Calculated properties

According to r2SCAN+rVV10, CsSnS₃ (No. 2) has a hole mass 19° off [111] of 2.2 m0, a hole mass 12° off [011̄] of 5.1 m0 and a hole mass 11° off [11̄1̄] of 14 m0. At the r2SCAN+rVV10 level, Sr₂HgP₂ (No. 36) shows a hole effective mass along the a axis of 0.19 m0, a hole effective mass along the b axis of 0.76 m0 and an effective mass of holes in the c direction of 1.3 m0. At the r2SCAN+U+rVV10 level, CsBe₂MnCl₈ (No. 2) shows a hole mass 24° off [111̄] of 1.1 m0, a hole mass 9° off [111] of 2.4 m0 and a hole effective mass at 27 degrees from the direction perpendicular to the bc plane of 8.2 m0. At the r2SCAN level, TlBrO4 (Pnma) shows a hole effective mass along the a axis of 1.2 m0, an effective mass of holes in the c direction of 1.3 m0 and a hole effective mass along the b axis of 8.0 m0. At the r2SCAN+rVV10 level, C₄H₉N₇ (No. 11) shows a hole effective mass along the b axis of 4.5 m0 and a hole mass 2° off the c-axis of 17 m0. At the r2SCAN level, Ba₄Cr₂TaS₉ (No. 150) shows an ab-plane hole mass of 30 m0 and an effective mass of holes in the c direction of 0.42 m0. According to r2SCAN+U, SrMn2O4 (Pmmn) has a hole effective mass along the a axis of 4.3 m0, an effective mass of holes in the c direction of 9.1 m0 and a hole effective mass along the b axis of 46 m0. At the r2SCAN+rVV10 level, HoSCl (No. 59) shows a hole effective mass along the b axis of 0.22 m0 and a hole effective mass along the a axis of 1.2 m0. At the r2SCAN+U level, NbV3O8 (Cm) shows a hole effective mass at 24° from the normal to the ab plane of 19 m0, a hole mass 24° off the a-axis of 30 m0 and a hole effective mass along the b axis of 47 m0. According to r2SCAN+rVV10, CsNaS (No. 129) has an ab-plane hole mass of 1.7 m0 and an effective mass of holes in the c direction of 3.6 m0. At the r2SCAN+rVV10 level, Fe₄TeSe₃ (No. 38) shows a hole effective mass along the b axis of 1.1 m0, a hole effective mass along the a axis of 1.2 m0 and an effective mass of holes in the c direction of 40 m0. According to r2SCAN, Gd₇YO₁₂ (No. 24) has a hole effective mass along the a axis of 6.1 m0, an effective mass of holes in the c direction of 7.3 m0 and a hole effective mass along the b axis of 18 m0. At the r2SCAN+U level, FrCoF6 (P-1) shows a hole mass 12° off [111] of 2.9 m0, a hole mass 15° off [011̄] of 7.0 m0 and a hole mass 18° off [11̄0] of 19 m0. According to r2SCAN+U, Mn₅Cr₄O₁₂ (No. 2) has a hole mass 2° off the a-axis of 1.6 m0, a hole effective mass m_h* at 17° from the b* axis of 5.8 m0 and a hole mass 17° off [011̄] of 34 m0. According to r2SCAN, NaLaNb₄O₁₂ (No. 139) has an ab-plane hole mass of 2.8 m0 and an effective mass of holes in the c direction of 5.1 m0. At the r2SCAN level, Ba2Ru3O9(OH) (P212121) shows a hole effective mass along the a axis of 6.2 m0, a hole effective mass along the b axis of 13 m0 and an effective mass of holes in the c direction of 45 m0. According to r2SCAN+rVV10, NiPS₃ (nickel hexathiohypodiphosphate) (No. 12) has a hole effective mass at 28 degrees from the direction perpendicular to the bc plane of 1.4 m0, a hole effective mass along the b axis of 1.4 m0 and a hole mass 28° off the c-axis of 6.9 m0. According to r2SCAN, Ge₃O₄ (No. 55) has an effective mass of holes in the c direction of 0.61 m0, a hole effective mass along the a axis of 2.5 m0 and a hole effective mass along the b axis of 4.3 m0. According to r2SCAN, Na₂TiWO₆ (No. 99) has an ab-plane hole mass of 1.1 m0. According to r2SCAN, Cu₃TaTeSe₂S (No. 8) has a hole mass 19° off [101] of 0.58 m0, a hole effective mass along the b axis of 0.77 m0 and a m*_h (∥ [101̄]) of 0.85 m0. At the r2SCAN+rVV10 level, La₄As₂S₉ (No. 60) shows an effective mass of holes in the c direction of 2.0 m0, a hole effective mass along the a axis of 2.1 m0 and a hole effective mass along the b axis of 2.9 m0. According to r2SCAN+rVV10, LaAmI₄ (No. 15) has an effective mass of holes in the c direction of 0.13 m0, a m_h* normal to the bc plane of 13 m0 and a hole effective mass along the b axis of 29 m0. According to r2SCAN, K₅BaH₇ (No. 63) has a hole effective mass along the a axis of 3.2 m0, an effective mass of holes in the c direction of 4.0 m0 and a hole effective mass along the b axis of 11 m0. According to r2SCAN, CsSbF6 (R-3) has an ab-plane hole mass of 25 m0. At the r2SCAN level, LiGd(CN2)2 (P21/m) shows a hole effective mass at 9 degrees from the direction perpendicular to the bc plane of 0.70 m0, a hole effective mass along the b axis of 1.2 m0 and a hole mass 9° off the c-axis of 3.5 m0. According to r2SCAN+rVV10, Ba₄GeBr₄ (No. 12) has a hole effective mass along the b axis of 0.63 m0 and a hole mass 25° off [101] of 5.5 m0. At the r2SCAN+rVV10 level, C₂H₄N₈O₂Rb₂ (No. 14) shows a hole effective mass along the a axis of 1.7 m0. At the r2SCAN+U+rVV10 level, TiVCl₆ (No. 162) shows an ab-plane hole mass of 30 m0 and an effective mass of holes in the c direction of 43 m0. According to r2SCAN, LaGaTiO₅ (No. 15) has a hole mass 14° off [101] of 1.3 m0, a hole mass 10° off [101̄] of 3.0 m0 and a hole effective mass along the b axis of 7.1 m0. According to r2SCAN, NaTlW₂O₈ (No. 13) has an out-of-plane hole effective mass (⊥ ab) of 1.8 m0, a hole effective mass along the b axis of 10 m0 and a hole effective mass along the a axis of 15 m0. At the r2SCAN+U level, CaMn₃O₆ (No. 14) shows an effective mass of holes in the c direction of 12 m0 and a hole effective mass along the b axis of 22 m0. At the r2SCAN level, RaCO₃ (radium carbonate) (No. 62) shows a hole effective mass along the b axis of 2.1 m0, an effective mass of holes in the c direction of 3.5 m0 and a hole effective mass along the a axis of 27 m0.